Computed values

Task: estimate the HSE06 result for trigonal ZnFeBaF₆ (P312).
Answer: unit cell volume (9 atoms) 144.1 Å³

Task: estimate the r2SCAN+rVV10 result for Na3VH6 (P21/c).
Answer: unit cell volume 231.2 Å³ and number of formula units Z 2

Q: What does r2SCAN+D3(BJ)-ATM+SOC give for Cu6MgAl (Fm-3m)?
A: The unit-cell volume is 393.2 Å³, the number of atoms in the cell is 32 and the volume per atom is 12.29 Å³.

Task: estimate the PBEsol result for RbLi2YCl6 (R-3).
Answer: unit cell volume (hexagonal axes, Z = 3) 850.4 Å³

Q: What does PBEsol give for orthorhombic Ag₃CuO₄ (Fmmm)?
A: The unit cell volume is 427.5 Å³, the number of atoms in the cell is 32 and the volume per atom is 13.36 Å³.

Q: What does PBEsol give for cubic Ni₆FeMn (Fm3̄m)?
A: The unit-cell volume (Z = 4) is 343.1 Å³.

Task: estimate the PBE result for EuBi2O4Cl (P4/mmm).
Answer: volume of the conventional unit cell (8 atoms) 141.3 Å³

Task: estimate the r2SCAN+U result for tetragonal CrYSr₂O₅ (P4̄2₁m).
Answer: unit cell volume (Z = 4) 499.3 Å³ and volume per atom 13.87 Å³

Q: What does r2SCAN+U give for triclinic Cu₃Mo₂O₁₀H₂ (P1̄)?
A: The unit cell volume is 207.9 Å³ and the number of atoms in the cell is 17.

Q: What does r2SCAN+SOC give for MgInAl (Imma)?
A: The volume of the unit cell (Z = 4) is 267.6 Å³.

Q: What does PBE give for AuCu (P-6m2)?
A: The unit cell volume (Z = 1) is 30.68 Å³.

Q: What does r²SCAN give for hexagonal Al₃Pt₂Y (P6/mmm)?
A: The unit cell volume (18 atoms) is 316.6 Å³.

Task: estimate the r²SCAN result for monoclinic Pb₄Al₄Sc₃Y (Cm).
Answer: unit-cell volume (Z = 2) 552.4 Å³

Task: estimate the SevenNet-0 (machine-learned potential) result for L12 Rh₃Zr (Pm3̄m).
Answer: unit-cell volume (Z = 1) 62.93 Å³

Q: What does PBEsol give for hexagonal Pd₂Ge?
A: The unit cell volume (Z = 3) is 132.3 Å³.

Q: What does r²SCAN give for orthorhombic SnGaV₆ (Amm2)?
A: The cell volume (Z = 2) is 235.4 Å³.